Computed values

r2SCAN gives CuIn2Si2N5 (C2) a net magnetic moment of 0.00 μB per formula unit.
r2SCAN gives CaPt₅ (P6/mmm, no. 191) a magnetic moment of 0.00 μB per formula unit.
r2SCAN gives CaCuPdF₆ (P4₂nm, no. 102) a magnetic moment per formula unit of 0.00 μB.
r2SCAN predicts that Li₃Cr₂O₅ (C2, no. 5) has a total magnetic moment of 0.00 μB per formula unit.
r2SCAN predicts that ScBeC (P4/nmm, no. 129) has a net magnetisation of 0.00 μB per formula unit.
r2SCAN predicts that Ti₂NiB₃ (P-3m1, no. 164) has a magnetic moment of 0.00 μB/formula unit.
r2SCAN+rVV10 gives PtAlCrSe₄ (P2₁/m, no. 11) (remark: the magnetic order is undecided) a net magnetisation of 3.00 μB per formula unit.
r2SCAN+rVV10 predicts that Ba2Cd3Al (Cm) has a net magnetisation of 0.00 μB per formula unit.